Simulation summary

Q: What does r2SCAN give for wurtzite-stannite Cu2CdSiS4 (at 2.5 GPa)?
A: The minimum optical phonon frequency ω_min at the Γ point (imaginary modes negative) is 48.71 1/cm, the mean electronic dielectric constant ε∞ is 6.760 and the long-wavelength refractive index n∞ averaged over polarisation directions is 2.600.

Task: estimate the MACE-MPA-0 (machine-learned potential) result for Zr4C2AsSe [P-6m2, #187].
Answer: minimum optical phonon frequency ω_min at the Γ point (imaginary modes negative) 80.07 1/cm

Task: estimate the rVV10 result for hydrogen bromide phase III.
Answer: minimum optical phonon frequency ω_min at the Γ point (imaginary modes negative) 45.17 1/cm

Task: estimate the r²SCAN+D4 result for RbO2Cl [Cmcm, #63] (+5.4% shear strain between [001] and [100]).
Answer: minimum optical phonon frequency ω_min at the Γ point (imaginary modes negative) 21.34 1/cm, mean electronic dielectric constant ε∞ 2.487 and long-wavelength refractive index n∞ averaged over polarisation directions 1.577

Q: What does r2SCAN give for Sc5CuS8 [F-43m, #216]?
A: The minimum optical phonon frequency ω_min at the Γ point (imaginary modes negative) is 97.52 1/cm, the directionally averaged lattice thermal conductivity κL at room temperature is 4.167 W m⁻¹ K⁻¹ and the isotropic average of the lattice thermal conductivity tensor at room temperature in the absence of isotopic disorder is 4.174 W m⁻¹ K⁻¹.

Q: What does r2SCAN give for Mg5SSeTe3 [R3m]?
A: The minimum optical phonon frequency ω_min at the Γ point (imaginary modes negative) is 29.48 1/cm, the mean electronic dielectric constant ε∞ is 4.667, the long-wavelength refractive index n∞ averaged over polarisation directions is 2.160 and the refractive index difference ne − no is -0.009.

Task: estimate the r2SCAN result for Ca4Pd4ZnAg [C2/m, #12].
Answer: minimum optical phonon frequency ω_min at the Γ point (imaginary modes negative) 57.74 1/cm

Task: estimate the r²SCAN+D3(BJ) result for Zn3GaAlS6 [R3m, #160].
Answer: minimum optical phonon frequency ω_min at the Γ point (imaginary modes negative) 41.91 1/cm